MACE-MPA-0+D3(BJ) (machine-learned potential) gives GaAl3As3Sb (Cm) a unit cell volume of 384.0 Å³, a number of atoms in the cell of 16 and a volume per atom of 24.00 Å³.
HSE06 predicts that wolframite indium tantalate has a volume of the unit cell (Z = 2) of 144.7 Å³ and a volume per atom of 12.06 Å³.